First-principles data

r²SCAN+rVV10 predicts that TiSb3S8 (space group No. 166) (T/K = 300) (remark: metallic, and in good metals electrons carry most of the heat; the lattice part leaves out scattering by electrons, so may be too high) has a lattice thermal conductivity (κ_l) along [100] of 7.0 W/m·K, a κ_lat (b axis) of 7.0 W/m·K and a κ_L,c of 2.0 W/m·K.
r²SCAN+rVV10 gives La3Cu3Bi4 (space group No. 220) (T/K = 300) a phonon thermal conductivity (κ_ph) of 2.5 W/m·K, an isotopically pure lattice thermal conductivity of 2.7 W/m·K, a lattice thermal conductivity at a grain size of 100 nm of 1.9 W/m·K, a lattice thermal diffusivity (D_lat) of 1.6 mm²/s, a volumetric specific heat at constant volume of 1.61 MJ/(m³ K) and a heat-capacity-weighted anharmonic phonon linewidth as a percentage of frequency of 0.98.
r2SCAN predicts that FeAsP (space group No. 31) (T/K = 600) has a phonon thermal conductivity (κ_ph) of 17 W/m·K, an isotopically pure lattice thermal conductivity of 17 W/m·K, a lattice thermal conductivity at a grain size of 100 nm of 12 W/m·K, a lattice thermal diffusivity (D_lat) of 5.9 mm²/s, a volumetric specific heat at constant volume of 2.89 MJ/(m³ K) and a heat-capacity-weighted anharmonic phonon linewidth as a percentage of frequency of 0.63.
r²SCAN+rVV10 predicts that La4N2S3 (space group No. 12) (T/K = 300) has a phonon thermal conductivity (κ_ph) of 6.3 W/m·K, an isotopically pure lattice thermal conductivity of 6.3 W/m·K, a lattice thermal conductivity at a grain size of 100 nm of 4.0 W/m·K, a lattice thermal diffusivity (D_lat) of 4.3 mm²/s, a volumetric specific heat at constant volume of 1.49 MJ/(m³ K) and a heat-capacity-weighted anharmonic phonon linewidth as a percentage of frequency of 1.4.
r2SCAN gives Cu2ZnO4 (space group No. 88) (T/K = 300) a phonon thermal conductivity (κ_ph) of 9.0 W/m·K, an isotopically pure lattice thermal conductivity of 9.1 W/m·K, a lattice thermal conductivity at a grain size of 100 nm of 5.6 W/m·K, a lattice thermal diffusivity (D_lat) of 2.9 mm²/s, a volumetric specific heat at constant volume of 3.11 MJ/(m³ K) and a heat-capacity-weighted anharmonic phonon linewidth as a percentage of frequency of 1.3.
r2SCAN gives ordered Cd0.5Zn0.5O (space group No. 33) (T/K = 300) a phonon thermal conductivity (κ_ph) of 8.6 W/m·K, an isotopically pure lattice thermal conductivity of 9.0 W/m·K, a lattice thermal conductivity at a grain size of 100 nm of 5.3 W/m·K, a lattice thermal diffusivity (D_lat) of 3.5 mm²/s, a volumetric specific heat at constant volume of 2.48 MJ/(m³ K) and a heat-capacity-weighted anharmonic phonon linewidth as a percentage of frequency of 1.2.
r²SCAN+rVV10 gives ordered ZnTe0.8S0.2 (space group No. 44) (T/K = 300) a phonon thermal conductivity (κ_ph) of 9.0 W/m·K, an isotopically pure lattice thermal conductivity of 9.3 W/m·K, a lattice thermal conductivity at a grain size of 100 nm of 3.8 W/m·K, a lattice thermal diffusivity (D_lat) of 6.0 mm²/s, a volumetric specific heat at constant volume of 1.51 MJ/(m³ K) and a heat-capacity-weighted anharmonic phonon linewidth as a percentage of frequency of 1.3.
r²SCAN+rVV10 predicts that MnSeS (space group No. 160) (T/K = 300) has a phonon thermal conductivity (κ_ph) of 26 W/m·K, an isotopically pure lattice thermal conductivity of 27 W/m·K, a lattice thermal conductivity at a grain size of 100 nm of 14 W/m·K, a lattice thermal diffusivity (D_lat) of 14 mm²/s, a volumetric specific heat at constant volume of 1.89 MJ/(m³ K) and a heat-capacity-weighted anharmonic phonon linewidth as a percentage of frequency of 0.41.
r2SCAN predicts that CoSbS3 (space group No. 62) (T/K = 600) has a phonon thermal conductivity (κ_ph) of 1.7 W/m·K, an isotopically pure lattice thermal conductivity of 1.7 W/m·K, a lattice thermal conductivity at a grain size of 100 nm of 1.5 W/m·K, a lattice thermal diffusivity (D_lat) of 0.82 mm²/s, a volumetric specific heat at constant volume of 2.13 MJ/(m³ K) and a heat-capacity-weighted anharmonic phonon linewidth as a percentage of frequency of 4.3.
r2SCAN predicts that disilicon dinitride oxide (space group No. 36) (T/K = 300) has a phonon thermal conductivity (κ_ph) of 91 W/m·K, an isotopically pure lattice thermal conductivity of 93 W/m·K, a lattice thermal conductivity at a grain size of 100 nm of 34 W/m·K, a lattice thermal diffusivity (D_lat) of 48 mm²/s, a volumetric specific heat at constant volume of 1.90 MJ/(m³ K) and a heat-capacity-weighted anharmonic phonon linewidth as a percentage of frequency of 0.35.
r2SCAN gives LaGaOS2 (space group No. 57) (T/K = 300) a phonon thermal conductivity (κ_ph) of 2.6 W/m·K, an isotopically pure lattice thermal conductivity of 2.6 W/m·K, a lattice thermal conductivity at a grain size of 100 nm of 2.0 W/m·K, a lattice thermal diffusivity (D_lat) of 1.3 mm²/s, a volumetric specific heat at constant volume of 1.94 MJ/(m³ K) and a heat-capacity-weighted anharmonic phonon linewidth as a percentage of frequency of 2.0.
r2SCAN gives alpha-zinc metaphosphate (space group No. 15) (T/K = 600) a phonon thermal conductivity (κ_ph) of 2.5 W/m·K, an isotopically pure lattice thermal conductivity of 2.5 W/m·K, a lattice thermal conductivity at a grain size of 100 nm of 2.3 W/m·K, a lattice thermal diffusivity (D_lat) of 0.80 mm²/s, a volumetric specific heat at constant volume of 3.10 MJ/(m³ K) and a heat-capacity-weighted anharmonic phonon linewidth as a percentage of frequency of 4.9.